quadruple perovskite BiMn7O12 [Cm], (20-1) surface, top layer 2 O, then O and 3 Mn and, on the other side, top layer 2 O, then Mn4O; DFT-r2SCAN; average surface formation energy 0.99 J m-2; mean tensile surface stress τ (in-plane average) 3.0 N/m
RuIrO4 [Cmmm], (110) surface, top layer O, then Ru and, on the other side, top layer O, then Ir; DFT-r2SCAN; average surface formation energy 2.08 J m-2; mean tensile surface stress τ (in-plane average) 2.3 N/m
skutterudite LaPt4Ge12, (100) surface, top layer 3 Ge (out of 4 Ge), then 4 Pt and, on the other side, top layer Ge (out of 4 Ge), then LaGe4, 4 Ge and 4 Pt; DFT-r2SCAN; average surface formation energy 1.09 J m-2; mean tensile surface stress τ (in-plane average) -0.1 N/m
Sc4SeS2 [R-3m], (10-11) surface, top layer Sc, then S and Sc and, on the other side, top layer S, then Sc and Se; DFT-r2SCAN; average surface formation energy 1.11 J m-2; mean tensile surface stress τ (in-plane average) 0.7 N/m
half-Heusler YPdSb, (111) surface, top layer Sb, then Pd and, on the other side, top layer Y, then Pd; DFT-r2SCAN; average surface formation energy 1.59 J m-2; mean tensile surface stress τ (in-plane average) 0.6 N/m
Mn3Co4Ga [I4/mmm], (001) surface, ending in 2 Co over 2 Mn and, on the other side, ending in MnGa over 2 Co; DFT-r2SCAN; average surface formation energy 1.98 J m-2; mean tensile surface stress τ (in-plane average) 2.1 N/m
Nb4NiP [P4/mcc], (100) surface, top layer P, then Nb and, on the other side, top layer Nb, then Nb and Ni; DFT-r2SCAN; average surface formation energy 2.59 J m-2; mean tensile surface stress τ (in-plane average) 2.8 N/m
ZrFeP [Pnma], (100) surface, top layer half a layer of Zr, then Zr and, on the other side, top layer half a layer of Zr, then Fe; DFT-r2SCAN; average surface formation energy 2.29 J m-2; mean tensile surface stress τ (in-plane average) 1.1 N/m
kesterite Cu2BeSnSe4, (102) surface, top layer 2 Se, then Cu2BeSnSe and, on the other side, top layer Se, then Cu2BeSnSe; DFT-r2SCAN; average surface formation energy 0.49 J m-2; mean tensile surface stress τ (in-plane average) 0.5 N/m
Ba3Sn5 [Cmcm], (001) surface, top layer 2 Ba, then Sn and, on the other side, top layer Sn, then BaSn3; DFT-r2SCAN; average surface formation energy 0.65 J m-2; mean tensile surface stress τ (in-plane average) 0.4 N/m
Ag2CdSiSeS3 [Cm], (110) surface, ending in half a plane of Cd over Se and, on the other side, ending in half a plane of Cd over S; DFT-r2SCAN; average surface formation energy 0.42 J m-2; mean tensile surface stress τ (in-plane average) 0.1 N/m
BaCu(SeO3)2 [Pmn2_1], (100) surface, top layer Se, then O and, on the other side, top layer Cu, then 2 O; DFT-r2SCAN; average surface formation energy 0.47 J m-2; energy of the lowest unoccupied surface state below the CBM 0.56 eV; mean tensile surface stress τ (in-plane average) -0.1 N/m
Nb5AlSn2 [I4/mcm], (110) surface, top layer Nb2Sn2, then 2 Nb and, on the other side, top layer 2 Nb, then Sn; DFT-r2SCAN; average surface formation energy 1.95 J m-2; mean tensile surface stress τ (in-plane average) 3.1 N/m
La3Ni2P2N3 [I4/mmm], (101) surface, ending in Ni over P and, on the other side, ending in La over N and La; DFT-r2SCAN; average surface formation energy 1.49 J m-2; mean tensile surface stress τ (in-plane average) 0.7 N/m
Y2Co2In [Cmmm], (001) surface, top layer 2 Y, then Co2In and, on the other side, top layer Co2In, then 2 Y; DFT-r2SCAN; average surface formation energy 1.48 J m-2; mean tensile surface stress τ (in-plane average) 0.4 N/m
Ba3P2O [Pbam], (110) surface, top layer 2 Ba, then P and, on the other side, top layer Ba, then Ba and P; r2SCAN+rVV10; average surface formation energy 0.67 J m-2; energy of the lowest unoccupied surface state below the CBM 0.31 eV; mean tensile surface stress τ (in-plane average) 0.2 N/m